{"compound": "β-iron monoboride", "space_group": "#62", "method": "DFT (r2SCAN)", "average QTAIM atomic volume of Fe [Å3]": 8.9, "average QTAIM atomic volume of B [Å3]": 7.4}
{"compound": "LaMnRuSi2", "space_group": "#119", "method": "DFT (r2SCAN)", "average QTAIM atomic volume of La [Å3]": 20.6, "average QTAIM atomic volume of Mn [Å3]": 12.9, "average QTAIM atomic volume of Ru [Å3]": 20.0, "average QTAIM atomic volume of Si [Å3]": 17.7}